We ran r²SCAN+rVV10 on AgTaSb2S6 (space group P21/c) and found that its ρ is 5.29 g cm⁻³, its energy relative to competing phases is 30 meV atom⁻¹ and its atomization energy per atom is 4.09 eV atom⁻¹.